Computed values

At the r2SCAN+U level, CsTiW₂O₈ in C2/m shows a mean electron mass of 1.70 m_e. At the r2SCAN+rVV10 level, U₂O₃Cl₄ in C2/m shows a mean electron mass of 7.70 m_e. At the r2SCAN+rVV10 level, Rb₄DyHo₃Se₈ in R3̄m shows a mean electron mass of 0.51 m_e. At the WC level, MgCu2HfTe4 in I-42m (remark: doubtful) shows a mean electron mass of 0.54 m_e. According to HLE16, Al₂TeO₆ in P3̄1m ((112̄0) in-plane biaxial strain of +3%, no out-of-plane cell relaxation) has a mean electron mass of 0.30 m_e. According to GGA-PBEsol, TiNiGe half-Heusler (+0.8% [111] uniaxial strain) has a mean electron mass of 0.88 m_e. At the r2SCAN meta-GGA level, Ca₂GaAlO₅ in Cmc2₁ shows a mean electron mass of 0.40 m_e. At the r2SCAN+rVV10 level, C11H15N5O6 in P21 shows a mean electron mass of 13.00 m_e. Experimentally, unstrained BP (zincblende, F-43m) has an electron mass of 0.67 m_e (300 K). According to HSE06 hybrid DFT, BP in P63/mmc (+0.75% biaxial strain in the (0001) plane) has a mean electron mass of 0.43 m_e. At the r2SCAN meta-GGA level, RbTlMgF₄ in I4mm shows a mean electron mass of 0.65 m_e. At the GGA-PBEsol level, Li₄In₂Al₂Se₃S₅ in P1 (-0.5% (100) biaxial strain) shows a mean electron mass of 0.31 m_e. At the r2SCAN meta-GGA level, LiBaPuS₃ in Cmcm shows a mean electron mass of 10.00 m_e.